Crystal; Space group; Theory; Result
CsAgHgSe2; Cmme; r²SCAN; "cell volume V 594.4 Å³; number of formula units Z 4"
orthorhombic ZrMoS4; Cmmm; PBEsol; "unit-cell volume 243.1 Å³; number of formula units Z 2"
tetragonal GaScN2O8; P-4; r²SCAN; "unit cell volume 143.7 Å³; number of atoms in the cell 12"
monoclinic Ti2ThO6; C2/m; r2SCAN+rVV10; "cell volume 230.0 Å³; number of formula units Z 2; volume per atom 12.78 Å³"
triclinic Zr2O6C; P-1; r2SCAN+rVV10; "volume of the unit cell 901.4 Å³; number of atoms in the cell 72"
cubic Zn4B6O12S; I-43m; r²SCAN; unit cell volume (46 atoms) 443.0 Å³
triclinic RuTiTaHfO8; P-1; r²SCAN; volume of the conventional unit cell (Z = 1) 137.0 Å³
hexagonal AlPt2Y; P63/mmc; MACE-MPA-0 (machine-learned potential); "volume of the unit cell 153.0 Å³; number of formula units Z 2"
orthorhombic MgCoTe2O6; Pmc21; r2SCAN+U; "cell volume 295.4 Å³; number of formula units Z 2"
monoclinic Zr8C4N3; C2/m; r2SCAN+rVV10; cell volume (30 atoms) 402.0 Å³
trigonal Zr3S3Se2Te; P3m1; vdW-DF3-opt2; unit cell volume (9 atoms) 218.9 Å³
trigonal InCu2DyO4; P-3m1; r²SCAN; "conventional cell volume (Z = 1) 116.2 Å³; volume per atom 14.52 Å³"